Computed values

Calculations on ZrSi3Ge4 [P3m1] with SCAN yield a volume of the conventional unit cell of 184.5 Å³ and a number of atoms in the cell of 8.

With PET-OMAD-S (machine-learned potential), we obtain for orthorhombic MoPd2Si3 [Pmc2_1, No. 26] a cell volume V of 172.1 Å³, a number of atoms in the cell of 12 and a volume per atom of 14.34 Å³.

With DFT (PBEsol), we obtain for trigonal Nb2W7 [P-3m1, No. 164] a unit cell volume of 144.4 Å³ and a number of atoms in the cell of 9.

Calculations on trigonal LiSrZnF6 [P312, No. 149] with DFT (PBEsol) yield a conventional cell volume of 119.5 Å³, a number of formula units Z of 1 and a volume per atom of 13.28 Å³.